Calculated properties

Buckingham (force field) predicts that TiO2-II (space group Pbcn) has a unit-cell volume (12 atoms) of 120.1 Å³ and a volume per atom of 10.01 Å³.
r2SCAN meta-GGA gives tetragonal TaZr2C3 (space group #139) a unit-cell volume (12 atoms) of 148.1 Å³ and a volume per atom of 12.34 Å³.
SevenNet-0 (machine-learned potential) predicts that cubic VNb3C4 (space group #221) has a conventional cell volume of 87.70 Å³ and a number of atoms in the cell of 8.
optB88-vdW predicts that hexagonal PtHfSi (space group #186) has a volume of the unit cell of 102.7 Å³ and a number of atoms in the cell of 6.
HSE06 hybrid DFT gives MgZrCu4 (space group F-43m) a cell volume of 353.1 Å³, a number of formula units Z of 4 and a volume per atom of 14.71 Å³.
r2SCAN meta-GGA gives orthorhombic Co5Ge (space group #65) a volume of the conventional unit cell of 136.0 Å³, a number of atoms in the cell of 12 and a volume per atom of 11.33 Å³.
DFT (PBEsol) predicts that monoclinic AuKRbAs (space group #11) has a unit cell volume (8 atoms) of 241.9 Å³.
r2SCAN meta-GGA predicts that tetragonal Fe2ZrB2 (space group #139) has a volume of the conventional unit cell (Z = 2) of 106.6 Å³.
PET-OMAD-S+D3(BJ) (machine-learned potential) predicts that rock-salt MgSe (space group #225) has a cell volume (Z = 4) of 155.1 Å³ and a volume per atom of 19.39 Å³.
PET-OMat-S (machine-learned potential) predicts that cubic PtNi3N (space group #221) has a volume of the conventional unit cell (5 atoms) of 54.87 Å³.
r2SCAN meta-GGA gives orthorhombic MnCr2Si6 (space group #69) a unit cell volume (Z = 4) of 416.9 Å³.
r2SCAN meta-GGA gives A15 AlNb3 a unit cell volume of 139.3 Å³ and a number of formula units Z of 2.
r2SCAN+D3(BJ) gives monoclinic Cu2Y2Zn2As3P (space group #8) a conventional cell volume of 373.2 Å³, a number of formula units Z of 2 and a volume per atom of 18.66 Å³.
r2SCAN meta-GGA predicts that tetragonal Lu4SrBa5O10Te2 (space group #107) has a unit cell volume of 886.0 Å³ and a number of formula units Z of 2.
r2SCAN+rVV10 gives triclinic Pb2Li4CsCl13 (space group #1) a conventional cell volume of 491.8 Å³, a number of atoms in the cell of 20 and a volume per atom of 24.59 Å³.
r2SCAN meta-GGA predicts that tetragonal Ni4Mn6CsAs2 (space group #139) has a unit cell volume (Z = 2) of 454.0 Å³.